DFT results

At the PBEsol level, cubic lanthanum oxyfluoride in F-43m, no. 216 shows a static dielectric constant ε0 of 15.8.